{"compound": "Y2Zn6Ga", "space_group": "P-3m1", "method": "PET-MAD-S 1.6 (machine-learned potential)", "arithmetic mean of the Voigt and Reuss shear moduli [GPa]": 25.62, "Hill-averaged Young's modulus [GPa]": 68.78, "c11 [GPa]": 101.9, "c12 [GPa]": 53.60, "c13 [GPa]": 58.12, "c33 [GPa]": 112.4}
{"compound": "SnNiSb", "space_group": "No. 31", "method": "SevenNet-l3i5 (machine-learned potential)", "remark": "doubtful: it relaxed to a cell whose proportions differ from the given one's by over 8%", "arithmetic mean of the Voigt and Reuss shear moduli [GPa]": 21.81, "Hill-averaged Young's modulus [GPa]": 60.21, "Poisson's ratio (Voigt–Reuss–Hill average)": 0.381, "speed of sound (longitudinal, polycrystalline) [km s⁻¹]": 3.793, "transverse elastic wave velocity in the polycrystal [km s⁻¹]": 1.666, "Θ_D (elastic) [K]": 202.7}
{"compound": "Zn2CuAg", "space_group": "No. 194", "method": "PET-MAD-S 1.6 (machine-learned potential)", "arithmetic mean of the Voigt and Reuss shear moduli [GPa]": 14.54, "Hill-averaged Young's modulus [GPa]": 41.34, "c11 [GPa]": 113.2, "c12 [GPa]": 103.5, "c13 [GPa]": 52.56, "c33 [GPa]": 153.1}
{"compound": "InAsS", "space_group": "C2/m", "system": "on the lattice of InSbS", "method": "rev-vdW-DF2", "arithmetic mean of the Voigt and Reuss shear moduli [GPa]": 8.22, "Hill-averaged Young's modulus [GPa]": 19.08, "Poisson's ratio (Voigt–Reuss–Hill average)": 0.161}
{"compound": "Ni3Ru3GeSi2", "space_group": "No. 189", "method": "PET-OMat-S (machine-learned potential)", "arithmetic mean of the Voigt and Reuss shear moduli [GPa]": 83.18, "Hill-averaged Young's modulus [GPa]": 222.0, "c11 [GPa]": 322.1, "c12 [GPa]": 173.2, "c13 [GPa]": 172.0, "c33 [GPa]": 333.5}